We ran r2SCAN+rVV10 on monoclinic Cd3(C4O4)2(OH)2 (C2/m) and found that its average Cd Bader charge is 1.41 e, its average H Bader charge is 0.60 e, its average C Bader charge is 0.89 e and its average O Bader charge is -1.25 e.
When triclinic NbTeO5 (P1) is calculated with r2SCAN meta-GGA, the average Nb Bader charge is 2.88 e, the average Te Bader charge is 3.04 e and the average O Bader charge is -1.18 e.
We ran r2SCAN meta-GGA on cubic YScGaAl (F-43m) and found that its average Y Bader charge is 1.35 e, its average Sc Bader charge is 1.34 e, its average Ga Bader charge is -1.39 e and its average Al Bader charge is -1.30 e.
We ran r2SCAN+rVV10 on monoclinic BaAcAlS4 (P21/m) and found that its average Ba Bader charge is 1.54 e, its average Al Bader charge is 2.34 e, its average Ac Bader charge is 2.09 e and its average S Bader charge is -1.49 e.
We ran r2SCAN meta-GGA on monoclinic TiV5C3 (C2/m) and found that its average Ti Bader charge is 1.41 e, its average V Bader charge is 0.98 e and its average C Bader charge is -2.10 e.
We ran r2SCAN meta-GGA on orthorhombic LaHfCo6B4 (Pmmm) and found that its average La Bader charge is 1.28 e, its average Hf Bader charge is 1.72 e, its average Co Bader charge is -0.17 e and its average B Bader charge is -0.49 e.
We ran r2SCAN meta-GGA on hexagonal Mg4NiIrIn2 (P-6m2) and found that its average Mg Bader charge is 1.49 e, its average Ni Bader charge is -2.04 e, its average Ir Bader charge is -3.21 e and its average In Bader charge is -0.36 e.
When cubic Rb2HgPo (Fm-3m) is calculated with r2SCAN+rVV10, the average Rb Bader charge is 0.74 e, the average Hg Bader charge is -0.22 e and the average Po Bader charge is -1.27 e.
When monoclinic Y2Ag3SnS6 (C2/m) is calculated with r2SCAN meta-GGA, the average Ag Bader charge is 0.50 e, the average Y Bader charge is 2.02 e, the average Sn Bader charge is 1.30 e and the average S Bader charge is -1.14 e.
When TlCrTe2 (P-3m1) is calculated with r2SCAN+rVV10, the average Tl Bader charge is 0.45 e, the average Cr Bader charge is 1.01 e and the average Te Bader charge is -0.73 e.
When triclinic Co2GeO3 (P-1) is calculated with r2SCAN+U, the average Co Bader charge is 1.29 e, the average Ge Bader charge is 1.33 e and the average O Bader charge is -1.31 e.
We ran r2SCAN meta-GGA on orthorhombic Y3Al (Pmmn) and found that its average Y Bader charge is 0.75 e and its average Al Bader charge is -2.26 e.